We ran r²SCAN on Ca3Si [Pnma] and found that its plasmonic figure of merit −ε′/ε″ at 633 nm is 0.00, its total solar absorptance of an opaque surface is 51 %, its light transmittance τ_v of a 10 nm layer is 31 %, its hyperbolic bandwidth is 0.00 eV and its ⟨ε_2^inter⟩ (800–2500 nm) is 17.
We ran r²SCAN on Ca5Al5Bi [P-6m2] and found that its plasmonic figure of merit −ε′/ε″ at 633 nm is 0.09, its total solar absorptance of an opaque surface is 44 %, its light transmittance τ_v of a 10 nm layer is 23 %, its hyperbolic bandwidth is 0.00 eV and its ⟨ε_2^inter⟩ (800–2500 nm) is 33.